DFT results

Within MACE-MPA-0 (machine-learned potential), B2 MgSc (space group Pm-3m) is found to have a volume of the unit cell (Z = 1) of 46.42 Å³.